PBEsol run on Ga4PAs2Sb (Pm), neutral Sb-on-As antisite (site 1 of 2), under -2.4% of biaxial strain in the (001) plane (on the ordered crystal's own axes), 32-atom cell, from the pure elements (remark: doubtful: it includes the strain energy of another functional's geometry) finished: defect formation energy = 0.42 eV
LDA run on cuprite Cu2O, neutral interstitial Li atom, 24-atom cell, O-rich growth conditions (remark: doubtful: it includes the strain energy of another functional's geometry) finished: defect formation energy = -0.14 eV
SevenNet-l3i5 (machine-learned potential) run on delta-HfN, neutral Hf vacancy, 32-atom cell, N-rich growth conditions finished: defect formation energy = -1.48 eV
SevenNet-0+D3(BJ) (machine-learned potential) run on tetragonal ordered Hf0.75Zr0.25O2 (P-42m, No. 111), neutral Zr-on-Hf antisite defect (site 2 of 2), 24-atom supercell, referenced to the pure elements finished: defect formation energy = 0.64 eV
PBEsol run on cubic W-Al compound WAl12 (Im-3, No. 204), neutral Al self-interstitial, 26-atom cell, Al-rich growth conditions (remark: doubtful: it includes the strain energy of another functional's geometry) finished: defect formation energy = 1.90 eV
MACE-MPA-0+D3(BJ) (machine-learned potential) run on alpha-cristobalite SiO2 (P41212), neutral O vacancy, 24-atom cell, Si-rich finished: defect formation energy = 1.28 eV
PBEsol run on triclinic sodium tin oxide (Na4SnO4) (P-1, No. 2), neutral Sn vacancy, 36-atom supercell, referenced to the pure elements finished: defect formation energy = 10.61 eV
PET-OMat-S (machine-learned potential) run on fluorite-type NiSi2, neutral Ni vacancy, 24-atom cell, Si-rich growth conditions finished: defect formation energy = 1.44 eV
PBEsol run on orthorhombic ordered Ga0.75Al0.25P (Pmm2, No. 25), neutral Ga vacancy (site 2 of 2), 32-atom supercell, referenced to the pure elements finished: defect formation energy = 4.53 eV
PBE run on Si3CGe2 (P3m1), neutral Ge vacancy (site 2 of 2), 24-atom cell, from the pure elements (remark: doubtful: it includes the strain energy of another functional's geometry) finished: defect formation energy = 0.60 eV
SevenNet-0 (machine-learned potential) run on trigonal ordered Cd0.25Zn0.75O (P3m1, No. 156), neutral O vacancy (site 3 of 4), 32-atom supercell, referenced to the pure elements finished: defect formation energy = 2.32 eV
PBEsol run on trigonal HfMoCN (P3, No. 143), neutral Mo vacancy (3-fold site), 36-atom supercell, referenced to the pure elements finished: defect formation energy = 3.96 eV
PBE run on tetragonal scandium yttrium nitride (Sc3Y2N5) (I4/mmm, No. 139), neutral N vacancy (next to 6 Sc), 50-atom supercell, referenced to the pure elements finished: defect formation energy = 2.93 eV
LDA run on NbWTe4 (P-6m2), neutral W-on-Nb antisite, 24-atom cell, from the pure elements (remark: doubtful: it includes the strain energy of another functional's geometry) finished: defect formation energy = 1.26 eV
PBEsol run on trigonal hafnium tantalum carbide (Hf2TaC3) (P-3m1, No. 164), neutral C vacancy (next to 3 Hf and 3 Ta), 24-atom supercell, referenced to the pure elements finished: defect formation energy = 1.32 eV
SevenNet-l3i5+D3(BJ) (machine-learned potential) run on InAlAsSb (R3m), neutral Al-on-Sb antisite, 28-atom cell, from the pure elements finished: defect formation energy = 1.83 eV